Computed values

Calculations on RuPd2In3 (space group P4/mmm) with r2SCAN yield an In 5p orbital occupancy per atom of 2.0 and an In 5p-band center vs. E_F (occupied states) of -3.87 eV.
Calculations on Bi2MnPd3O8 (space group P-1) with r2SCAN+U yield a Bi 6s orbital occupancy per atom of 1.8, a Bi 6s-band center vs. E_F (occupied states) of -9.55 eV, a Bi 6p orbital occupancy per atom of 1.4, a Bi 6p-band center vs. E_F (occupied states) of -4.67 eV, a Mn 3d orbital occupancy per atom of 4.9 and a Mn 3d-band center vs. E_F (occupied states) of -4.59 eV.
With r2SCAN, we obtain for Zr2Cr2Ge2C (space group C2/m) a Zr 4d orbital occupancy per atom of 3.0, a Zr 4d-band center vs. E_F (occupied states) of -2.84 eV, a Cr 3d orbital occupancy per atom of 5.1, a Cr 3d-band center vs. E_F (occupied states) of -2.47 eV, a Ge 4s orbital occupancy per atom of 1.3 and a Ge 4s-band center vs. E_F (occupied states) of -9.71 eV.
With r2SCAN, we obtain for AlB2-type LuB2 a Lu 5d orbital occupancy per atom of 2.1, a Lu 5d-band center vs. E_F (occupied states) of -3.42 eV, a Lu 4f orbital occupancy per atom of 14, a Lu 4f-band center vs. E_F (occupied states) of -3.75 eV, a B 2p orbital occupancy per atom of 2.4 and a B 2p-band center vs. E_F (occupied states) of -3.41 eV.
Calculations on C21H21ClO3Sn (space group R3) with r2SCAN+rVV10 yield a C 2p orbital occupancy per atom of 2.8, a barycentre of the filled part of the C 2p band referenced to the valence band edge E_v of -4.49 eV, an O 2p orbital occupancy per atom of 4.2, a barycentre of the filled part of the O 2p band referenced to the valence band edge E_v of -4.29 eV, a Cl 3p orbital occupancy per atom of 5.5 and a barycentre of the filled part of the Cl 3p band referenced to the valence band edge E_v of -2.22 eV.
With r2SCAN+U, we obtain for Cu3ZnCr4O12 (space group Im-3) an O 2p orbital occupancy per atom of 5.0 and an O 2p-band center vs. E_F (occupied states) of -3.79 eV.
Calculations on La9Sn3C2 (space group P-3m1) with r2SCAN yield a Sn 5p orbital occupancy per atom of 3.0, a Sn 5p-band center vs. E_F (occupied states) of -1.88 eV, a C 2p orbital occupancy per atom of 2.9 and a C 2p-band center vs. E_F (occupied states) of -2.33 eV.
Calculations on Mg2AgAuAs2 (space group Pm) with r2SCAN yield an As 4p orbital occupancy per atom of 4.4 and an As 4p-band center vs. E_F (occupied states) of -3.73 eV.
With r2SCAN, we obtain for Co2NiIrAl4 (space group R-3m) a Co 3d orbital occupancy per atom of 8.0, a Co 3d-band center vs. E_F (occupied states) of -2.20 eV, a Ni 3d orbital occupancy per atom of 8.9, a Ni 3d-band center vs. E_F (occupied states) of -2.56 eV, an Ir 5d orbital occupancy per atom of 8.3 and an Ir 5d-band center vs. E_F (occupied states) of -3.73 eV.
With r2SCAN, we obtain for Cr3FePd12 (space group P4/mmm) a Cr 3d orbital occupancy per atom of 4.8, a Cr 3d-band center vs. E_F (occupied states) of -1.80 eV, a Fe 3d orbital occupancy per atom of 6.3, a Fe 3d-band center vs. E_F (occupied states) of -4.04 eV, a Pd 4d orbital occupancy per atom of 9.3 and a Pd 4d-band center vs. E_F (occupied states) of -2.83 eV.
Calculations on KNi3(PO4)(P2O7) (space group P21/c) with r2SCAN+U yield an O 2p orbital occupancy per atom of 5.1 and a barycentre of the filled part of the O 2p band referenced to the valence band edge E_v of -3.33 eV.
With r2SCAN, we obtain for AgCuGeF6 (space group P-31c) an Ag 4d orbital occupancy per atom of 10, an Ag 4d-band center vs. E_F (occupied states) of -3.12 eV, a Cu 3d orbital occupancy per atom of 9.8, a Cu 3d-band center vs. E_F (occupied states) of -0.33 eV, a Ge 4s orbital occupancy per atom of 0.5 and a Ge 4s-band center vs. E_F (occupied states) of -11.63 eV.
With r2SCAN+U+rVV10, we obtain for Cu3PdCl8 (space group C2/m) a Cu 3d orbital occupancy per atom of 9.3, a barycentre of the filled part of the Cu 3d band referenced to the valence band edge E_v of -4.13 eV, a Pd 4d orbital occupancy per atom of 8.8, a barycentre of the filled part of the Pd 4d band referenced to the valence band edge E_v of -1.83 eV, a Cl 3p orbital occupancy per atom of 5.4 and a barycentre of the filled part of the Cl 3p band referenced to the valence band edge E_v of -3.09 eV.
Calculations on Ca5Sn2Sb (space group I4/mcm) with r2SCAN yield a Sb 5p orbital occupancy per atom of 4.9 and a barycentre of the filled part of the Sb 5p band referenced to the valence band edge E_v of -2.31 eV.
With r2SCAN+rVV10, we obtain for K3Ce2PaTe6 (space group C2/m) a Pa 5f orbital occupancy per atom of 2.0, a Pa 5f-band center vs. E_F (occupied states) of -0.76 eV, a Te 5s orbital occupancy per atom of 1.7, a Te 5s-band center vs. E_F (occupied states) of -11.61 eV, a Te 5p orbital occupancy per atom of 4.7 and a Te 5p-band center vs. E_F (occupied states) of -3.21 eV.
With r2SCAN, we obtain for dolomite-type BaTi(BO3)2 an O 2p orbital occupancy per atom of 5.0 and a barycentre of the filled part of the O 2p band referenced to the valence band edge E_v of -2.96 eV.